Calculated properties

1. RuSi₄P₄ [No. 1]: r2SCAN cell parameter a 4.952 Å, unit cell dimension b 5.652 Å, length of lattice vector c 6.180 Å, theoretical density 3.700 g/cm³, mean nearest-neighbour distance 2.271 Å
2. Hg4SiS6 [Cc]: r2SCAN theoretical density 6.47 g/cm³, E_hull (compound itself excluded from the hull) 13 meV atom⁻¹, E_coh 2.57 eV atom⁻¹ [experimental value: density = 6.67 g/cm³ (monoclinic)]
3. C₁₈H₁₂Br₄ [No. 2]: rVV10 compression modulus 13 GPa
4. VO(S₂O₇)(SO₄) [No. 2], (001)-oriented surface, top layer O, then 2 O, from the bulk band edges: HSE06 (remark: The electron affinity lies outside the usual range, so it may be wrong) E_vac − E_CBM 9.13 eV
5. SnV₂O₆ [No. 12]: r2SCAN free-carrier plasma frequency 1.68 eV, root-mean-square Fermi velocity 2.69 ×10⁵ m/s, λ × ρ0 51.5 ×10⁻¹⁶ Ω m², ħω_p,min 0.56 eV, maximum Drude plasma frequency 2.76 eV, ρ0λ along the best axis 19.8 ×10⁻¹⁶ Ω m²
6. molybdenum [No. 229], ε = +3% along [001], all other strain components zero: PBEsol ρph(300 K) in the ab plane 6.086 μΩ-cm, phonon-limited electrical resistivity ρc at 300 K 6.176 μΩ-cm, λ 0.455, electron MFP at 300 K 11.53 nm [experimental value: unstrained Mo (Im-3m): resistivity = 5.2 μΩ cm (bulk), resistivity = 5.17 μΩ cm (273 K); unstrained Mo (bcc, Im-3m): electron–phonon coupling constant = 0.41 (by McMillan's formula, from McMillan equation with mu* = 0.13)]
7. Y₄Pd₃Si [No. 25]: r2SCAN cell volume per atom 22.5 Å³ per atom
8. ReSSe [F-43m]: MACE-MPA-0 (machine-learned potential) VRH shear modulus G 45.03 GPa, Hill-averaged Young's modulus 117.1 GPa, C11 145.7 GPa, C12 73.28 GPa, C44 52.10 GPa, ω_max(Γ) of the simulation cell 459.1 cm-1
9. K₂TcBr₂F₄ [No. 12]: r2SCAN occupation n_2p per F atom 5.6, occupied F 2p band center relative to the valence band maximum -3.97 eV
10. Tm₃Cu₄Si₄ [No. 71]: r2SCAN average interband dielectric loss factor ε″ over the 800–2500 nm band 19
11. TmPt₉Bi₂(0001) [No. 164]: RPBE adsorption energy of atomic sulfur at the GGA-RPBE level -1.35 eV
12. Ta₅Ni(112̄) [No. 12], spin polarisation off: r2SCAN workfunction 4.59 eV
13. CsTiF4 [P4/nmm]: r2SCAN+U ΔE_hull 0.0 meV atom⁻¹, theoretical density 4.12 g/cm³
14. Ba₂Y(CO₃)₂F₃ [No. 60], K(Ba): r2SCAN with HSE06 band edges (remark: further charges may be stable) unpaired electron count at charge 0 1, unpaired electron count at charge -1 0.00
15. BaGa₂O₃S [No. 44]: r2SCAN cell volume per atom 17.5 Å³ per atom
16. BeAg₂SiSe₄ [No. 82]: PBEsol directionally averaged hole effective mass (harmonic mean) 0.336 m₀, VRH shear modulus G 20.05 GPa, Hill-averaged Young's modulus 54.61 GPa, C11 91.03 GPa, C12 58.50 GPa, C13 55.68 GPa